At the PBEsol level, Ta3Ru (space group Cmcm) shows a unit cell volume (16 atoms) of 262.7 Å³ and a volume per atom of 16.42 Å³. At the r2SCAN level, ScNiP (space group Pnma) shows a volume of the unit cell (Z = 4) of 166.0 Å³ and a volume per atom of 13.83 Å³. At the r2SCAN level, LaAuGe (space group P-6m2) shows a volume of the conventional unit cell of 72.45 Å³ and a number of atoms in the cell of 3. At the r2SCAN level, CuAl2-type iron digermanide shows a volume of the conventional unit cell of 171.8 Å³ and a number of formula units Z of 4. According to HSE06, Mg2Pb3S3Se2 (space group R-3m) has a unit cell volume (hexagonal axes) of 720.8 Å³ and a number of atoms in the cell of 30. At the r2SCAN level, Zr2O3S (space group Pcca) shows a volume of the conventional unit cell (48 atoms) of 599.5 Å³. At the r2SCAN level, ZrTiCl5F (space group I4mm) (remark: not the ground state) shows a volume of the unit cell (16 atoms) of 443.2 Å³. According to r2SCAN+rVV10, CaRh6Sn4 (space group P-6m2) has a cell volume (11 atoms) of 197.9 Å³ and a volume per atom of 17.99 Å³. According to SevenNet-l3i5 (machine-learned potential), AlBAs2 (space group P3m1) has a volume of the unit cell (4 atoms) of 75.43 Å³. At the optB88-vdW level, Eu3In2P4 (space group Pnnm) shows a volume of the unit cell of 450.0 Å³, a number of atoms in the cell of 18 and a volume per atom of 25.00 Å³. At the MACE-MPA-0 (machine-learned potential) level, Ti6GeSb (space group Pm-3) shows a conventional cell volume (8 atoms) of 132.6 Å³ and a volume per atom of 16.58 Å³. According to r2SCAN+rVV10, Tb4OsBr4 (space group C2/c) has a unit cell volume of 1023 Å³ and a number of formula units Z of 4.